Calculated properties

* SrO(100)/AuBr(001): r²SCAN+rVV10 with HSE06 band edges valence-band edge of SrO above that of AuBr -0.0230 eV, conduction-band edge of SrO above that of AuBr 2.25 eV
* Al(111) coating on X2 oxyorthosilicate-type Y₂SiO₅(001): r²SCAN+rVV10 (remark: this method failed its lab check) interface separation energy 1.04 J/m2, W_adh (upper limit 2 × metal surface energy) 1.04 J/m2, θc 90 °
* TmAgO2 in R-3m: HSE06 density ρ 8.11 g cm⁻³, energy above the lowest-energy combination of other phases -17 meV per atom
* Cs₂LiTlBi₂ in Ibam: r²SCAN+rVV10 ε″ (interband, 3 eV) 8.9, ε″ (interband, 5 eV) 4.8